Calculated properties

Within r2SCAN+rVV10, tetragonal Nb3O12Rb4V (I4mm) is found to have a total magnetic moment of 0.00 μB/formula unit. Li2OsCl6 (R-3) was studied in r²SCAN (remark: another spin order may be lower), where its magnetic moment equals 2.00 μB/formula unit.